DFT results

DFT (r2SCAN) gives Ti2NbSb (P4/mmm) a fractional change in magnetic moment per fractional change in volume of 12.1 and a bulk modulus under hydrostatic loading of 135 GPa.

DFT (r2SCAN) gives Li2PdP2O7 (Imma, #74) a √⟨u_a²⟩ of P at 298 K of 0.106 Å, an rms vibrational amplitude of P in the b direction at 298 K of 0.078 Å, an rms vibrational amplitude of phosphorus in the c direction at 298 K of 0.103 Å, a √⟨u_a²⟩ of O at 298 K of 0.123 Å, an rms vibrational amplitude of O in the b direction at 298 K of 0.093 Å and an rms vibrational amplitude of oxygen in the c direction at 298 K of 0.122 Å.

DFT (r2SCAN) predicts that CaSc4Se5 (C2/m, #12) has a worst-axis ρ0λ of 37.8 ×10⁻¹⁶ Ω m².

DFT (PBEsol) predicts that TiAgCu2 (Fm-3m, #225) has an average volume per atom of 13.7 Å3/atom.

hybrid DFT (HSE06) predicts that Li7AgCo8C32O32 (R3m, #160) has a theoretical VBM–CBM gap of 4.27 eV.

r2SCAN+rVV10 predicts that amorphous hafnium lanthanum aluminum zirconium oxynitride (La/(Hf+La+Al+Zr) = 0.31, Al/(Hf+La+Al+Zr) = 0.25, Zr/(Hf+La+Al+Zr) = 0.07, N/(N+O) = 0.22) (remark: a learned potential made the glass) has a density ρ of 6.86 g/cm3.

r2SCAN+rVV10 gives C30H12F6N2O2S4 (P-1) a m*_DOS (electrons) of 6.2 m_0, an electron effective density of states (Nc) at 300 K of 3.9e+20 cm^-3, an energy separation to the next conduction band of 0.95 eV, an effective hole mass of 14 m_0, a DOS effective mass m*_DOS (holes) of 12 m_0 and a hole effective density of states (Nv) at 300 K of 1.1e+21 cm^-3.

WC predicts that Fe4Co3PtNi2 (P4mm, #99) has a magnetic moment per atom of 1.80 μ_B/atom.